Compound & Symmetry & System & Theory & Remark & Result \\
\hline
Y₂Ni₂Rh₅Zn & P4/mbm, #127 & - & DFT (r2SCAN) & - & unscreened plasma energy of the conduction electrons 2.83 eV; minimum unscreened plasma energy over polarizations 2.47 eV; lowest-energy plasmon 11.31 eV; Q_LSP (−ε′/ε″) at 633 nm 0.54; solar energy absorption of an opaque layer 33 %; visible light transmittance of a 10 nm film 23 % \\
melt-quenched amorphous SiNO (atomic ratio Si:N:O = 36.4:18.2:45.5) & - & Ge_Si defect & hybrid DFT (HSE06) & this method missed its lab check in oxides; a learned potential made the glass; HSE06 spreads holes too much in silica; often inside a band & standard deviation over sites of the vertical charge transition level above the VBM, charge -1 to -2 0.87 eV \\
CuAl₂(SeO₃)₄ & P2₁/c, #14 & - & r2SCAN+U+rVV10 & - & n(Cu 3d) per atom summed over filled states 9.2; DOS-weighted average of E − E_VBM over occupied Cu 3d states -3.12 eV; n(Al 3p) per atom summed over filled states 0.7; DOS-weighted average of E − E_VBM over occupied Al 3p states -4.90 eV; n(Se 4p) per atom summed over filled states 2.1; DOS-weighted average of E − E_VBM over occupied Se 4p states -4.99 eV \\
WHf₂O₆ & C2, #5 & - & MS-B86bl & doubtful: it includes the strain energy of another functional's geometry & formation energy per atom -2.48 eV atom⁻¹ \\
Li₄Cu₃Mn(PO₄)₄ & Pm, #6 & - & r2SCAN+U & - & formation energy per atom -2.21 eV atom⁻¹ \\
Ca₃Pd₃Sn₈ & C2/m, #12 & - & DFT (r2SCAN) & - & Drude plasma frequency 3.10 eV; r.m.s. Fermi speed 4.55 ×10⁵ m/s; ρ0λ product 25.3 ×10⁻¹⁶ Ω m²; minimum unscreened plasma frequency 2.56 eV; highest plasma frequency ωp in any direction 3.80 eV; ρ × λ (best axis) 18.6 ×10⁻¹⁶ Ω m² \\
CsScS₂ & P6₃/mmc, #194 & -3% uniaxial strain along [1-100] & HISS & - & calculated E_gap 2.89 eV \\
Fm-3m CoSi2(110) on P-4m2 HgCdTe2(112) [zincblende (110)] & - & - & r2SCAN+rVV10 & this method failed a lab check: work of separation & work of interfacial separation 1.18 J m-2 \\
K₂CoBr₂Cl₄ & C2/m, #12 & - & r2SCAN+U+rVV10 & - & distance between the nearest cobalt and chlorine atoms 2.27 angstrom; distance between the nearest cobalt and bromine atoms 2.45 angstrom; distance between the nearest potassium and chlorine atoms 3.39 angstrom \\
SnV₄O₁₂ & C2, #5 & - & DFT (r2SCAN) & - & highest linear electro-optical (Pockels) coefficient 3.74 pm/V; maximum n³r 28.9 pm/V; maximum n³r/ε with ε along the applied field 3.28 pm/V \\
BaGeF₆ & R-3m, #166 & - & DFT (r2SCAN) & - & distance between the nearest germanium and fluorine atoms 1.80 angstrom; distance between the nearest barium and fluorine atoms 2.79 angstrom \\
YCrTiO₆ & Cc, #9 & - & r2SCAN+U & - & effective density of states in the valence band at 300 K 2.9e+20 cm^-3; energy separation to the next valence band of the same spin 0.01 eV; depth of the opposite-spin valence-band top below the VBM 0.71 eV \\
Th3P4-type La₃S₄ & - & - & revPBE+D3 & - & polycrystalline shear modulus G 37.7 GPa; aggregate Young's modulus 98.1 GPa; ν_iso 0.303; C11 137 GPa; C12 55.7 GPa; C13 55.7 GPa \\
(010) SrZrPdTe₃ surface & P2₁/m, #11 & 4.1 Å film & DFT (r2SCAN) & - & E_vac − E_CBM 3.97 eV \\
Ca₂ScO₃ & Immm, #71 & - & DFT (r2SCAN) & - & 11 component of the elastic stiffness tensor in Voigt notation 264 GPa; 12 component of the elastic stiffness tensor in Voigt notation 61.6 GPa; 13 component of the elastic stiffness tensor in Voigt notation 90.2 GPa; 22 component of the elastic stiffness tensor in Voigt notation 283 GPa; 23 component of the elastic stiffness tensor in Voigt notation 64.4 GPa; 33 component of the elastic stiffness tensor in Voigt notation 266 GPa \\
bilayer with phosphorene on top of zirconium nitride iodide & - & - & r2SCAN+rVV10 with HSE06 band edges & - & conduction band offset (top layer relative to the bottom layer) 0.404 eV \\
Li₈NbO₆ & P-1, #2 & - & r2SCAN shifted to the HSE06 gap & - & long-wavelength limit of the optical refractive index n∞ 1.83; electronic dielectric constant 3.34; refractive index at 589 nm 1.91; birefringence in the long-wavelength limit 0.038; birefringence Δn at 589 nm 0.097; absorption threshold for vertical transitions at α = 1 μm⁻¹ 2.22 eV \\
Ca₅Si₃ on top of SiGe(001) & - & - & r2SCAN with HSE06 band edges & - & n-type Schottky barrier 0.41 eV; p-type Schottky barrier 0.62 eV \\
LaTeO₄F & C2/m, #12 & - & DFT (r2SCAN) & - & energy separation between the two highest valence bands 0.03 eV \\
In₂SnBi & P4/mmm, #123 & - & r2SCAN+rVV10 & - & hyperbolic window width 0.00 eV; average interband ε₂ between 800 and 2500 nm 46 \\
SrIrPdAl5 & Imm2 & - & DFT (r2SCAN) & - & ρ × λ (worst axis) 21.5 ×10⁻¹⁶ Ω m² \\
Sc2Al3Ge & R-3m & - & HISS & without LO-TO splitting & highest-frequency Γ mode without LO–TO splitting 460 1/cm \\
Tl₃BiSe₃ & R3m, #160 & - & PET-OMAD-S (machine-learned potential) & - & formation energy per atom -0.31 eV atom⁻¹ \\
YRh2Sn & P4/mmm & - & DFT (r2SCAN) & - & average net Bader charge per Y atom 1.66 e; average net Bader charge per Rh atom -0.93 e; average net Bader charge per Sn atom 0.20 e \\